Computed values

barium palladium silicide (BaPdSi<sub>3</sub>) (I4mm) | r2SCAN, for the best-conducting or the mean polarisation (remark: above a zero of ε1 at 2.17 eV that is too damped to count) | energy of the lowest-lying plasmon mode for the most conducting or the mean polarization: 13.73 eV
LiSc<sub>2</sub>HfO<sub>2</sub>N<sub>2</sub> (Pmmm) | r2SCAN, for the best-conducting or the mean polarisation | energy of the lowest-lying plasmon mode for the most conducting or the mean polarization: 2.21 eV
Ta8Al (I4/mmm) | r2SCAN+D4, for the best-conducting or the mean polarisation (remark: above a zero of ε1 at 1.90 eV that is too damped to count) | energy of the lowest-lying plasmon mode for the most conducting or the mean polarization: 21.29 eV